Simulation summary

tetragonal Ca2Pb2Te3S (I4/mmm)
functional: MACE-MPA-0 (machine-learned potential)
volume of the unit cell: 518.2 Å³
number of formula units Z: 2

D019 Fe3Ge
functional: r2SCAN
volume of the unit cell: 98.10 Å³
number of formula units Z: 2

tetragonal AgCu2TaS4 (P-42m)
functional: r2SCAN
volume of the unit cell (Z = 1): 183.4 Å³
volume per atom: 22.92 Å³

orthorhombic Y2AgGa (Amm2)
functional: SCAN
volume of the unit cell (Z = 2): 191.3 Å³

hexagonal MgLaCu2 (P6_3/mmc)
functional: PET-OMat-S (machine-learned potential)
volume of the unit cell (8 atoms): 166.0 Å³
volume per atom: 20.74 Å³

hexagonal YNiAl (P-62m)
functional: LAK
volume of the unit cell (9 atoms): 167.9 Å³

orthorhombic NiFe2O4 (Pmma)
functional: r2SCAN
volume of the unit cell: 145.7 Å³
number of atoms in the cell: 14

ZrCu2Ni2In (P-4m2)
functional: PBEsol
volume of the unit cell (Z = 2): 165.2 Å³
volume per atom: 13.76 Å³